First-principles data

r2SCAN predicts that the La-Al-Bi compound La5Al2Bi in I4/mcm, no. 140 has a field gradient Vzz (Al) of 0.73 ×10²¹ V/m², a field gradient's asymmetry (Al) of 0.65, a quadrupole coupling size (Al) of 2.60 MHz, a highest NQR line (Al) of 0.727 MHz, a field gradient Vzz (Bi) of -0.72 ×10²¹ V/m² and a field gradient's asymmetry (Bi) of 0.00.
r²SCAN+rVV10 gives the bismuth zirconium selenide BiZr2Se6 in C2/m, no. 12 a resistivity times mean free path along worst axis of 201 ×10⁻¹⁶ Ω m².
HSE06 gives Y5As2O10Cl in C2/m, no. 12 a calculated least direct gap of 4.48 eV and a calculated band gap with spin-orbit coupling of 4.33 eV.
r²SCAN+U gives CsNpVBr6 in P312 a field gradient Vzz (Cs) of -5.19 ×10²¹ V/m², a field gradient's asymmetry (Cs) of 0.00, a quadrupole coupling size (Cs) of 0.430 MHz, a highest NQR line (Cs) of 0.092 MHz, a field gradient Vzz (V) of -0.33 ×10²¹ V/m² and a field gradient's asymmetry (V) of 0.00.
r2SCAN gives the Ba-Mg-Ga compound BaMg2Ga6 in Immm, no. 71 a plasma frequency of 3.92 eV, a rms Fermi velocity of 6.80 ×10⁵ m/s, a resistivity times mean free path of 22.3 ×10⁻¹⁶ Ω m², a lowest plasma frequency of 3.48 eV, a highest plasma frequency of 4.37 eV and a resistivity times mean free path along best axis of 17.4 ×10⁻¹⁶ Ω m².
r2SCAN gives the V-Ru-Ir compound V4RuIr5 in P4/mmm, no. 123 a volume of 13.7 Å³/atom.
r2SCAN predicts that MgNb4O10 in P1 (at 300 K) has a cubic forces at classical thermal displacements percent of harmonic of 15, a four phonon percent of heat carrying phonons scattering of 4 and a tunnelling percent of conductivity of 7.
r2SCAN gives the Hf-Co-Zn compound Hf3Co2Zn3 in P-62m, no. 189 a resistivity times mean free path along worst axis of 17.2 ×10⁻¹⁶ Ω m².
r2SCAN gives Ba21Si2O5 in Fd-3m, no. 227 a nearest neighbours (Ba–O) of 2.66 Å, a nearest neighbours (Ba–Si) of 3.74 Å and a nearest neighbours (Ba–Ba) of 3.76 Å.
r2SCAN predicts that the Sc-Hf-Fe-Co compound Sc2HfFe5Co in P-3m1, no. 164 has a largest atomic moment of 2.61 μB, a magnetisation of 0.93 T, a size of the spin polarisation at Fermi level of 8 % and a lead of parallel spins over the best other order of 59 meV per magnetic atom.
HSE06 predicts that a (110) slab of Y-Sc-Cu compound YScCu2 in P4/mmm, no. 123 (7.0 Å thick) has a density of states within about 0.2 eV of the Fermi level of 0.677 states/eV per atom.
PET-OMat-S (machine-learned potential) gives the chromium tin oxide CrSnO2 in P63/mmc, no. 194 (+0.75% (11-20) biaxial strain) a lowest optical phonon at the zone centre (negative if imaginary) of 39.48 cm⁻¹.
r²SCAN+rVV10 gives the rubidium tantalum selenide RbTa2Se4 in C2/m, no. 12 a mean Bader charge (Rb) of 0.81 e, a mean Bader charge (Ta) of 1.56 e and a mean Bader charge (Se) of -0.99 e.
r²SCAN+rVV10 gives C13H14Br2 in P-1, no. 2 a bulk modulus of 9 GPa.
r²SCAN+rVV10 with HSE06 band edges predicts that P on S's site in beta-GeS2 in P21/c (site 4e at 0.07 0.17 0.6) has a unpaired electrons (charge +1) of 0.00, a unpaired electrons (charge 0) of 1 and a unpaired electrons (charge -1) of 0.00.
r2SCAN gives Y3GeN2 in P63/mmc a resistivity times mean free path along worst axis of 158 ×10⁻¹⁶ Ω m².
r2SCAN gives La2FeC2 in C2/m a states at the Fermi level per eV per atom of its element (La 5d) of 0.38, a states at the Fermi level per eV per atom of its element (La 4f) of 0.055, a states at the Fermi level per eV per atom of its element (Fe 3d) of 0.43 and a states at the Fermi level per eV per atom of its element (C 2p) of 0.17.
r²SCAN+rVV10 predicts that BiPaS4 in C2/m has an energy above hull of 37 meV/atom, a cohesive energy of 4.81 eV/atom, a density of 5.77 g/cm³ and a formation energy with spin-orbit coupling of -1.139 eV/atom.
a dielectric-dependent hybrid with spin–orbit coupling predicts that β-Al0.5Ga1.5O3/β-AlIn0.5Ga0.5O3 on β-AlIn0.5Ga0.5O3(010) has an electron barrier from the first layer into the second of -0.366 eV, a calculated first layer's gap of 5.328 eV and a calculated second layer's gap of 5.136 eV.
r2SCAN gives the Mg-Pt-Sn compound Mg8PtSn2 in Immm, no. 71 a states at the Fermi level per eV per atom of its element (Pt 5d) of 0.12, a states at the Fermi level per eV per atom of its element (Sn 5s) of 0.034 and a states at the Fermi level per eV per atom of its element (Sn 5p) of 0.41.
r²SCAN+rVV10 predicts that Sm2O2Te (103) on GaAs (110) has a work of separation of 0.585 J/m², a shortest distance across of 2.00 Å and an interface dipole of -0.920 eV.
r2SCAN gives the (100) surface of Ru3Al2Si in Cmmm a surface energy of 2.33 J/m2.
PBEsol gives NaFeSb2O6 in R3 (remark: not the ground state; doubtful: it relaxed to a cell whose proportions differ from the given one's by over 8%) a magnetic moment of 0.50 μB/atom.
r²SCAN+rVV10 gives the potassium sodium thallium iodide KNa2TlI4 in P2/m, no. 10 a field gradient Vzz (K) of -0.55 ×10²¹ V/m², a field gradient's asymmetry (K) of 0.04, a quadrupole coupling size (K) of 0.807 MHz, a highest NQR line (K) of 0.404 MHz, a field gradient Vzz (Tl) of -2.53 ×10²¹ V/m² and a field gradient's asymmetry (Tl) of 0.14.